DFT results

| crystal | symmetry | system | method | cleaving energy [J m⁻²] |
|---|---|---|---|---|
| 2H-CdI2 | P-3m1 | sheet, 4 layers | r2SCAN+rVV10 | 0.20 |
| ZrPt$_2$Se$_5$Te | Cm, monoclinic | 2D sheet, 2-layer-thick film | HSE06+D3 | 0.29 |
| CaSn2S5 | Pmmn | sheet, 3 layers | rVV10 | 0.31 |
| Pb$_5$SnSe$_6$ | Amm2, orthorhombic | 2D sheet, 2-layer-thick film | r2SCAN+rVV10 | 0.49 |
| NiSe$_2$ | P$\bar{3}$m1, trigonal | 2D sheet, 3-layer-thick film | LDA | 0.67 |
| HfSeH2 | R-3m | sheet, 2 layers | rVV10 | 0.44 |
| Sc$_2$BiSbTe$_6$ | Pm, monoclinic | 2D sheet, 1-layer slab | r2SCAN+D3(BJ) | 0.39 |
| ZrS$_2$Br$_2$ | C2/m, monoclinic | 2D sheet, 2-layer-thick film | SevenNet-0+D3(BJ) (machine-learned potential) | 0.27 |
| CdCl2-type CdBr$_2$ | - | 2D sheet, 2-layer-thick film | r2SCAN+D3(BJ) | 0.20 |
| Nb$_2$AgF$_{12}$ | P$\bar{1}$, triclinic | 2D sheet, 1-layer slab | rVV10 | 0.24 |
| N2S3Cl2 | P21 | sheet, 3 layers | PET-MAD-S 1.6+D3(BJ) (machine-learned potential) | 0.37 |
| Sc$_2$Se$_3$ | P$\bar{3}$m1, trigonal | 2D sheet, 2-layer-thick film | HSE06+D3 | 0.22 |
| TiVSnS6 | R3 | sheet, 1 layer | rev-vdW-DF2 | 0.36 |
| ZrSnS$_4$ | C2/m, monoclinic | 2D sheet, 1-layer slab | r2SCAN+D3(BJ) | 0.31 |
| ZrTiSe4 | C2/m | sheet, 2 layers | rVV10 | 0.44 |
| SnAt$_2$ | P6$_3$mc, hexagonal | 2D sheet, 1-layer slab | rVV10 | 0.30 |